First-principles data

Calculations on a-HfO₂-La₂O₃ (molar ratio 69.3:30.7) with r2SCAN with HSE06's shift (remark: a learned potential made the glass) yield a computed Tauc gap of 5.413 eV and a refractive index at 633 nm of 2.049.